Computed values

Q: What does r2SCAN+D4 give for Cu4 O5 U1 in I4/m?
A: The ΔE_f is -1.40 eV per atom.

Task: estimate the r2SCAN+U result for C2 Fe1 K2 O6 in C2/m.
Answer: ΔE_f -1.82 eV per atom

Task: estimate the r2SCAN meta-GGA result for Ba2 S6 Sc1 Ta1 in R-3m.
Answer: ΔE_f -1.95 eV per atom

Task: estimate the vdW-DF-cx result for rock-salt zirconium mononitride in Fm-3m.
Answer: ΔE_f -1.98 eV per atom
In the lab, it shows a formation enthalpy of -1.8928 eV/atom (298.15 K).

Q: What does r2SCAN meta-GGA give for PbTi2O6 in C2/m?
A: The ΔE_f is -2.52 eV per atom.

Task: estimate the BLYP result for Au1 Ga4 In1 Se8 in P-42m.
Answer: ΔE_f -0.55 eV per atom

Task: estimate the r2SCAN-L result for MoIr2Cu in I4/mmm.
Answer: ΔE_f -0.15 eV per atom

Task: estimate the r2SCAN+rVV10 result for Au1 Rb1 Te3 Th1 in Cmcm.
Answer: ΔE_f -1.16 eV per atom

Q: What does HSE06 hybrid DFT give for V5Mo4Rh in P4/mmm (remark: doubtful: it includes the strain energy of another functional's geometry)?
A: The ΔE_f is -0.22 eV per atom.

Q: What does LAK give for Ag2 Cd1 S1 Sn1 Te3 in Cm (Cm order with 50% unlike pairs) (remark: doubtful: it includes the strain energy of another functional's geometry)?
A: The ΔE_f is -0.35 eV per atom.

Task: estimate the r2SCAN+rVV10 result for Cu2 Hg1 Sn1 Te4 in I-42m.
Answer: ΔE_f -0.16 eV per atom

Q: What does r2SCAN meta-GGA give for Co4 Ni1 Pt1 in P6/mmm?
A: The ΔE_f is -0.03 eV per atom.